Pd3RhSe8 [R-3m, no. 166] | r2SCAN+rVV10 | reflectance trough wavelength 430 nm | reflectivity at the dip 46 %
La2InSn8 [P4/mmm, no. 123] | r2SCAN meta-GGA | mean Bader basin volume V_Bader of La 23.1 Å³ | mean Bader basin volume V_Bader of In 28.4 Å³ | mean Bader basin volume V_Bader of Sn 30.4 Å³
CoSn(BO3)2 [R-3, no. 148], (01-12)-oriented surface, top layer half a layer of O, then half a layer of B2O2, half a layer of O and CoSn, from the bulk band edges | r2SCAN+U | surface ionisation energy 7.79 eV
Ca5(BO3)3F [Cm, no. 8] | r2SCANh | magnetization M 0.00 μB/atom
Ba3MoN4 [Pbca, no. 61], neutral nitrogen vacancy (VN) | r2SCAN meta-GGA | vacancy-induced change in total magnetic moment 1 μ_B
ScNbO4 [P21/c] | r2SCAN meta-GGA | lowest Γ-point phonon frequency excluding acoustic modes (imaginary reported as negative) -100.9 cm^-1 | ⟨ε∞⟩ 5.315 | direction-averaged n(0) 2.305
Mg2Pd5Cu [Pbam] | r2SCAN meta-GGA | minimum palladium–copper bond distance d_min 2.57 Å | minimum magnesium–palladium bond distance d_min 2.67 Å
ZnMn2O6 [P-31m, no. 162] | r2SCAN+U | magnetic moment on the manganese atom 2.56 μ_B | magnetic moment on the oxygen atom -0.30 μ_B